Calculated properties

We ran r2SCAN+rVV10 on Na2PdH6 (Fm-3m, #225) and found that its cell volume V is 375.0 Å³ and its number of formula units Z is 4.
When hcp Fe (P63/mmc) is calculated with MACE-MPA-0 (machine-learned potential), the unit-cell volume is 20.12 Å³, the number of atoms in the cell is 2 and the volume per atom is 10.06 Å³.
We ran PBEsol on Sr2Pd3In (R-3m) and found that its unit cell volume (hexagonal axes, 18 atoms) is 381.8 Å³.
We ran r²SCAN on Mg2CdF6 (P42/mnm, #136) and found that its cell volume is 218.9 Å³, its number of atoms in the cell is 18 and its volume per atom is 12.16 Å³.
When MgPt12In3 (P4/mmm, #123) is calculated with r²SCAN, the cell volume is 254.9 Å³, the number of formula units Z is 1 and the volume per atom is 15.93 Å³.
When LaAuSn (P63mc, #186) is calculated with r²SCAN, the volume of the conventional unit cell (6 atoms) is 158.3 Å³.
We ran PBEsol on Zr2Ti2CN3 (R-3m, #166) and found that its volume of the unit cell (hexagonal axes, 24 atoms) is 257.9 Å³ and its volume per atom is 10.74 Å³.
When Y4AsO4Cl (C2/m) is calculated with PBE, the unit cell volume (20 atoms) is 365.6 Å³ and the volume per atom is 18.28 Å³.
When Sc2SbTe (R-3m, #166) is calculated with r²SCAN, the unit-cell volume (hexagonal axes, 12 atoms) is 306.6 Å³ and the volume per atom is 25.55 Å³.
We ran r²SCAN on KBBr4 (P4/nbm, #125) and found that its cell volume V is 382.8 Å³, its number of formula units Z is 2 and its volume per atom is 31.90 Å³.
We ran mBEEF on TaPd3Si5 (Imm2, #44) and found that its volume of the unit cell is 291.8 Å³, its number of atoms in the cell is 18 and its volume per atom is 16.21 Å³.
We ran SevenNet-0 (machine-learned potential) on MoZrN2 (P4/nmm, #129) and found that its conventional cell volume (Z = 2) is 89.50 Å³.
We ran PBEsol on hexagonal titanium diboride and found that its volume of the conventional unit cell (3 atoms) is 25.13 Å³ and its volume per atom is 8.375 Å³.
When LaAlTa2O8 (Cmmm, #65) is calculated with WC, the unit cell volume is 297.5 Å³, the number of formula units Z is 2 and the volume per atom is 12.39 Å³.
When cobalt diarsenide (CoAs2) (P21/c, #14) is calculated with PBEsol, the unit-cell volume is 180.1 Å³ and the number of formula units Z is 4.
We ran HISS on NbW2Mo9 (Immm, #71) and found that its unit cell volume is 373.7 Å³ and its number of atoms in the cell is 24.
When IrNi2Cu3 (P3m1, #156) is calculated with PBE, the volume of the conventional unit cell is 73.99 Å³ and the number of atoms in the cell is 6.
We ran HSE06 on HfCuGa2 (P4/mmm, #123) and found that its volume of the conventional unit cell (4 atoms) is 63.74 Å³.
We ran r²SCAN on Ho2Co2GeC (Immm, #71) and found that its unit cell volume is 199.0 Å³, its number of atoms in the cell is 12 and its volume per atom is 16.58 Å³.
When NaTl2VSe4 (I-4, #82) is calculated with r2SCAN+rVV10, the volume of the conventional unit cell (16 atoms) is 477.6 Å³.
When SnIF (Pnma, #62) is calculated with r²SCAN, the conventional cell volume (Z = 4) is 347.3 Å³ and the volume per atom is 28.94 Å³.
When Sc2NiGa (P4/mmm, #123) is calculated with r²SCAN, the unit cell volume is 68.54 Å³ and the number of atoms in the cell is 4.
When SnSi5 (P3m1, #156) is calculated with GFN1-xTB (tight binding), the unit-cell volume is 140.4 Å³, the number of atoms in the cell is 6 and the volume per atom is 23.40 Å³.
When SnAu (P63/mmc, #194) is calculated with WC, the unit cell volume (4 atoms) is 107.9 Å³ and the volume per atom is 26.98 Å³.